GaRuNbO6 [P-1] by DFT (r2SCAN) → conventional cell volume (Z = 8) 764.6 Å³
half-Heusler PdMnSb [No. 216] by DFT (r2SCAN) → conventional cell volume (12 atoms) 239.3 Å³
YCu [P63/mmc] by DFT (LDA) → conventional cell volume 82.64 Å³, number of formula units Z 2, volume per atom 20.66 Å³
SrBi [No. 194] by DFT (r2SCAN) → conventional cell volume (4 atoms) 159.2 Å³, volume per atom 39.80 Å³
ScZn2Te3F [No. 187] by PET-MAD-S 1.6 (machine-learned potential) → conventional cell volume 149.8 Å³, number of atoms in the cell 7, volume per atom 21.40 Å³
Sc3Ga4AlAs8 [No. 6] by hybrid DFT (HSE06) → conventional cell volume (Z = 1) 401.9 Å³
LiLaO2 [No. 14] by DFT (r2SCAN) → conventional cell volume 209.4 Å³, number of formula units Z 4
YScNb2O8 [No. 3] by DFT (PBEsol) → conventional cell volume (12 atoms) 138.7 Å³
magnesium germanium nitride [No. 156] by DFT (LDA) → conventional cell volume (Z = 1) 46.74 Å³
Mg2HgZnSe3S [No. 8] by MACE-MPA-0 (machine-learned potential) → conventional cell volume 418.3 Å³, number of formula units Z 2
CoIrSi4 [R-3m] by r²SCAN+SOC → conventional cell volume (hexagonal axes) 248.6 Å³, number of atoms in the cell 18
YScTi2V2Ir4 [No. 21] by DFT (r2SCAN) → conventional cell volume (20 atoms) 363.0 Å³
CaLiBi [No. 129] by DFT (PBEsol) → conventional cell volume (Z = 2) 154.7 Å³, volume per atom 25.78 Å³
SrLuCuSe3 [No. 63] by hybrid DFT (HSE06) → conventional cell volume 575.7 Å³, number of atoms in the cell 24, volume per atom 23.99 Å³
L12 triiron aluminide by PET-OMat-S (machine-learned potential) → conventional cell volume 48.66 Å³, number of atoms in the cell 4
WV3C4 [No. 38] by DFT (PBEsol) → conventional cell volume (Z = 2) 184.2 Å³
CALYO [No. 12] by DFT (r2SCAN) → conventional cell volume 314.2 Å³, number of atoms in the cell 28, volume per atom 11.22 Å³
KLaTi2O6 [I-42m] by DFT (PBE) → conventional cell volume (Z = 2) 242.9 Å³, volume per atom 12.14 Å³
Hf5Al2N3 [No. 166] by PET-MAD-S 1.6 (machine-learned potential) → conventional cell volume (hexagonal axes, Z = 3) 444.2 Å³
LiSb(BO3)2 [No. 148] by DFT (r2SCAN) → conventional cell volume (hexagonal axes, 30 atoms) 287.1 Å³
orthorhombic LuFeO3 [Pnma] by r²SCAN+D3 → conventional cell volume 216.0 Å³, number of atoms in the cell 20
trigonal iron thiogallate by rVV10 → conventional cell volume (7 atoms) 135.4 Å³, volume per atom 19.34 Å³
rubidium carbodiimide [No. 12] by optB86b-vdW → conventional cell volume (Z = 2) 202.8 Å³
BaNb2O5 [I-4m2] by DFT (r2SCAN) → conventional cell volume 412.8 Å³, number of formula units Z 4
CSe2 [R-3c] by MACE-MPA-0+D3(BJ) (machine-learned potential) → conventional cell volume (hexagonal axes) 2057 Å³, number of formula units Z 24
hexagonal cadmium telluride [No. 186] by PBE+D4 → conventional cell volume 139.6 Å³, number of formula units Z 2, volume per atom 34.90 Å³
Mg4Mn4Si3Ge [I4mm] by hybrid DFT (HSE06) (remark: not the ground state; doubtful) → conventional cell volume 435.6 Å³, number of formula units Z 2
Ba2CeNbO6 [C2/m] by r²SCAN+U → conventional cell volume 319.6 Å³, number of formula units Z 2, volume per atom 15.98 Å³
Ag3Cu3Pt [No. 63] by DFT (r2SCAN) → conventional cell volume 407.4 Å³, number of formula units Z 4
AgCuSn2 [No. 25] by DFT (PBEsol) → conventional cell volume 83.73 Å³, number of formula units Z 1
KCu3Se2 [No. 164] by DFT (LDA) → conventional cell volume 137.5 Å³, number of formula units Z 1
HfSSe [No. 156] by r²SCAN+rVV10 → conventional cell volume (3 atoms) 71.16 Å³